DFT results

- Ge2SeS in R3m, p-type conduction: HSE06 + SOC thermoelectric power (TEP) at 600 K with doping of 1e+18 per cubic centimetre 505 uV/K, thermoelectric power (TEP) at 600 K with doping of 1e+19 per cubic centimetre 339 uV/K, thermoelectric power (TEP) at 600 K with doping of 1e+20 per cubic centimetre 153 uV/K, thermoelectric power (TEP) at 600 K with doping of 1e+21 per cubic centimetre 38 uV/K